compound & space group & case & theory & result \\
\hline
KTe & Pbam, orthorhombic & biaxial ε$_∥$ = -2.4%, (001) plane & PET-MAD-S 1.6 (machine-learned potential) & strain energy E$_s$ 4.722 meV/atom; average in-plane normal stress (+ tensile, − compressive) -0.918 GPa \\
ordered Ba$_{2.5}$Sr$_{0.5}$Ti$_2$O$_7$ & Amm2, orthorhombic & +0.5% strain applied along the [001] axis & rigid-ion Morse (force field) & strain energy E$_s$ 0.147 meV/atom; tension-positive uniaxial stress 0.657 GPa \\